r2SCAN+rVV10 gives tetragonal BeHgTe2 (#122) a modulus of rigidity of 24.8 GPa, a Young's modulus E of 64.1 GPa, a Poisson ratio (ν) of 0.29, a volumetric mass density of 6.97 g/cm3, a bulk modulus B of 51.5 GPa and a universal anisotropy index A^U of 0.65.
r2SCAN meta-GGA gives Fe3Pt (Pm-3n) a modulus of rigidity of 89.2 GPa, a Young's modulus E of 232 GPa, a Poisson ratio (ν) of 0.30, a volumetric mass density of 11.4 g/cm3, a bulk modulus B of 193 GPa and a universal anisotropy index A^U of 0.95.
r2SCAN meta-GGA predicts that Sr$_{2}$ScAu$_{4}$Ga$_{3}$ (P$\bar{4}$m2, #115) has a modulus of rigidity of 25.2 GPa, a Young's modulus E of 68.0 GPa, a Poisson ratio (ν) of 0.35, a volumetric mass density of 9.14 g/cm3, a bulk modulus B of 75.6 GPa and a universal anisotropy index A^U of 0.35.
r2SCAN meta-GGA predicts that Zr$_{2}$S (P$\bar{3}$m1, #164) has a modulus of rigidity of 53.2 GPa, a Young's modulus E of 140 GPa, a Poisson ratio (ν) of 0.32, a volumetric mass density of 5.84 g/cm3, a bulk modulus B of 127 GPa and a universal anisotropy index A^U of 2.0.